Calculated properties

Compound  Space group  Case  Method  Remark  Result
wurtzite BeO  P63mc  C on O's site  HSE06 hybrid DFT  -  zero-phonon line (ZPL) for hole capture at q = -2 5.01 eV; Franck-Condon shift d$_{FC}$ for capture of a hole by a center of charge -2 1.29 eV; avg. phonon energy (h⁺ capture at q = -2) 117 meV; lower bound on the electron–phonon coupling strength (Huang–Rhys S) for hole capture at defect charge -2 11.0; crossing-point barrier for nonradiative multiphonon hole capture by the center in charge state -2 2.69 eV; emission peak energy for radiative hole capture in charge state -2 3.72 eV
ε-Fe$_5$Al$_8$  -  -  r2SCAN meta-GGA  -  ΔH$_f$ -0.2 eV atom⁻¹
TaVAl2  I4/mmm  -  r2SCAN meta-GGA  elastically unstable  elastic stiffness constant C$_{11}$ 190 GPa; elastic stiffness constant C$_{12}$ 195 GPa; elastic stiffness constant C$_{13}$ 105 GPa; elastic stiffness constant C$_{33}$ 258 GPa; elastic stiffness constant C$_{44}$ 124 GPa; elastic stiffness constant C$_{66}$ 162 GPa
La$_4$ON$_2$  No. 166  -  r2SCAN meta-GGA  the magnetic order is undecided  site magnetic moment (max.) 0.10 μB; spontaneous magnetization 0.07 T; spin polarization ratio at the Fermi energy (absolute value) 26 %